PtSi (platinum silicide) (P4/nmm); r²SCAN; unit cell volume: 58.09 Å³; number of atoms in the cell: 4; volume per atom: 14.52 Å³
ScAc2LuO6 (P21/c); HSE; unit cell volume (Z = 2): 292.0 Å³
RuMo5 (C2/m); GGA-PBEsol; conventional cell volume (12 atoms): 182.4 Å³
Ga2CdGeAs4 (I-42m); r²SCAN; volume of the conventional unit cell: 383.5 Å³; number of formula units Z: 2
AgCa2N (P-1); r²SCAN; cell volume: 323.2 Å³; number of formula units Z: 4; volume per atom: 20.20 Å³
Sc3Y5As2P6 (R-3m); GGA-PBEsol; unit-cell volume (hexagonal axes): 1007 Å³; number of atoms in the cell: 48
PtHfS2 (R-3m); r2SCAN+SOC; unit cell volume (hexagonal axes): 241.1 Å³; number of atoms in the cell: 12
Al2Fe4MgSi (P4/mmm); r²SCAN; unit cell volume: 103.0 Å³; number of atoms in the cell: 8; volume per atom: 12.88 Å³
GdAlO3 (gadolinium aluminate) (R-3c); r²SCAN; conventional cell volume (hexagonal axes, Z = 6): 308.7 Å³
PbBe2S3 (P-3m1); r²SCAN; cell volume V: 98.60 Å³; number of atoms in the cell: 6
Al4Cu2Ag (R-3m); PET-OMAD-S (machine-learned potential); conventional cell volume (hexagonal axes, 21 atoms): 309.3 Å³
BiMoAs (Cmc21); PET-MAD-S 1.6 (machine-learned potential); unit cell volume (12 atoms): 251.7 Å³; volume per atom: 20.98 Å³
NiCoFe2 (P4mm); EAM (force field); cell volume V: 136.4 Å³; number of formula units Z: 3
Pb3C2Ge (P3m1); r²SCAN; unit cell volume: 276.1 Å³; number of formula units Z: 2; volume per atom: 23.01 Å³
Zn3PdRh2 (P4/mmm); r²SCAN; volume of the conventional unit cell (Z = 1): 80.88 Å³
Rh4Mo (I4/mmm); HSE; unit-cell volume (Z = 2): 138.5 Å³